Calculated properties

Compound & Symmetry & System & Theory & Remark & Result \\
\hline
tetragonal PtThSi3 & I4mm, no. 107 & - & r2SCAN with the coupling to phonons & - & electronic heat capacity coefficient γ_el (r2SCAN functional) 5.53 mJ/(mol K²) \\
CsCl-type CdGd & - & - & DFT-r2SCAN & - & density ρ 8.44 g/cc; cohesion energy 2.91 eV atom⁻¹; density of states at the Fermi energy 0.57 per eV per atom \\
hexagonal WTi2B6 & P6/mmm, no. 191 & - & DFT-r2SCAN & - & density ρ 7.46 g/cc; energy above the convex hull of competing phases 48 meV/atom; cohesion energy 6.87 eV atom⁻¹; density of states at the Fermi energy 0.27 per eV per atom \\
PdSiBr7 & P-1 & - & DFT-r2SCAN & - & density ρ 3.82 g/cc; energy above the convex hull of competing phases 23 meV/atom; cohesion energy 2.66 eV atom⁻¹ \\
InGaAl2O6 & R3 & at 6 GPa & WC & - & theoretical E_g^dir 3.437 eV \\
rhombohedral NaNSe3 & R-3c, no. 167 & - & revPBE & doubtful: it relaxed to a cell whose proportions differ from the given one's by over 8% & formation energy 0.18 eV atom⁻¹ \\
orthorhombic ordered InI0.5Br0.5 & Pmma, no. 51 & - & a fit to the RPA's screening (on r2SCAN's bands) & - & range-separation parameter 1.12 Å⁻¹ \\
tetragonal AlGa2PAs2 & I-4m2, no. 119 & - & WC & - & m_e* 0.08 mₑ \\